Simulation summary

| compound | symmetry | case | functional | result |
|---|---|---|---|---|
| AuIn | Pnma | - | DFT-r2SCAN | reflectance (450 nm) 80 %; reflectance (550 nm) 79 %; reflectance (633 nm) 80 %; reflectance (650 nm) 80 % |
| ZrPtSe2Te2 | P3m1, #156 | +0.75% [11-20] uniaxial strain | r2SCAN+D3(BJ) | lowest optical phonon at the zone centre (negative if imaginary) 27.10 cm⁻¹ |
| BaSrIn2O5 | Ima2, #46 | substitutionally disordered alloy | DFT-r2SCAN | mixing energy 4.3 meV/atom; interaction parameter 0.078 eV per shared site; density 6.04 g/cm³; volume above Vegard's law 0.1 % |
| Mn5Fe2H13 | R3 | - | DFT-r2SCAN | density 4.42 g/cm³; energy above competing phases 53 meV/atom; cohesive energy 2.84 eV/atom; states at Fermi level 0.15 per eV per atom |